{"formula": "La2(SO4)3 (lanthanum sulfate)", "sg": "No. 15", "xc": "r2SCAN + SOC", "valence spin splitting [meV]": 0.00, "valence spin splitting coefficient α [eV Å]": 0.00, "conduction spin splitting [meV]": 0.00, "conduction spin splitting coefficient α [eV Å]": 0.00}